Within PBEsol+DMFT, YNiAl2 (P4/mmm) is found to have a Sommerfeld coefficient γ of 8.284 mJ/(mol K²). Within r²SCAN, Cu2MnGeTe2S2 (C2) is found to have a S_vib(50 K) of 41.6 J/(mol K), a S_vib(100 K) of 110.4 J/(mol K), a S_vib(200 K) of 216.8 J/(mol K), a S_vib(298 K) of 288.8 J/(mol K), a S_vib(600 K) of 424.0 J/(mol K) and a S_vib(1000 K) of 524.8 J/(mol K). Pd4Au3Ga2 (C2/m) was studied in r²SCAN, where its energy above hull (E_hull) equals 79 meV atom⁻¹, its cohesive energy Ec equals 3.94 eV atom⁻¹, its density of states at the Fermi level equals 0.28 per eV per atom, its γ_band equals 5.94 mJ/(mol K²), its density equals 13.47 g/cc and its formation energy with SOC equals -0.353 eV atom⁻¹. Nb2PdSn2 (Pbcm) was studied in PET-MAD, harmonic, on a structure that the potential relaxed and DFT didn't, where its MLIP ratio of the top to the bottom of the first phonon gap (1 if gapless) equals 1, its EZP (ML potential) equals 26.0 meV atom⁻¹ and its harmonic lattice entropy at 298 K from ML force field phonons equals 187.5 J/(mol K). Within r²SCAN, P2PdZr6 (P-62m) is found to have an energy above hull (E_hull) of 87 meV atom⁻¹, a cohesive energy Ec of 5.88 eV atom⁻¹, a density of states at the Fermi level of 0.73 per eV per atom, a γ_band of 15.39 mJ/(mol K²) and a density of 6.83 g/cc. Al2InLaN4 (I-4) was studied in PBEsol, where its frequency of the lowest Γ-point optical mode (negative values denote imaginary frequencies) equals 152.0 cm^-1, its αV/3 (300 K) equals 0.638 ppm/°C, its Grüneisen γ(300 K) equals 0.082, its isobaric heat capacity at 300 K equals 147.04 J/(mol K) and its entropy at 298.15 K equals 150.88 J/(mol K). GeNbY (P4/nmm) was studied in ab initio molecular dynamics (r2SCAN, at a learned potential's melting point), where its enthalpy of fusion from ab initio molecular dynamics equals 129.9 kJ/mol, its volume change on melting equals 7.5 %, its solid-phase volume Vs at the calculated Tm (AIMD) equals 22.76 Å^3/atom, its melt density from ab initio molecular dynamics at the calculated melting temperature equals 5.76 g/cc, its average atomic diffusion coefficient in the melt at the calculated melting point (AIMD) equals 2.0 10⁻⁵ cm²/s and its electronic DOS at EF of the melt from ab initio molecular dynamics at the calculated melting temperature equals 0.82 per eV and atom. Within r²SCAN, Ag2InSn2 (P-1) is found to have an energy above hull (E_hull) of 127 meV atom⁻¹, a cohesive energy Ec of 2.84 eV atom⁻¹, a density of states at the Fermi level of 0.30 per eV per atom, a γ_band of 3.50 mJ/(mol K²), a density of 7.99 g/cc and a formation energy with SOC of 0.095 eV atom⁻¹.